Crystal & Symmetry & Theory & Unit cell volume [Å³] & Number of atoms in the cell \\
\hline
orthorhombic In₃PAsSb & Imm2 & LDA & 340.1 & 12 \\